We ran hybrid DFT (HSE06) on cesium thorium uranium telluride (Cs3ThU2Te6) in C2/m and found that its calculated bandgap energy is 0.0 eV.

We ran r2SCAN+rVV10 on CuC10N2H8Cl4 in P-1 and found that its C44 is 10.7 GPa, its C55 is 6.2 GPa, its C66 is 6.1 GPa, its C14 is -1.1 GPa, its C15 is -0.3 GPa and its C16 is -0.7 GPa.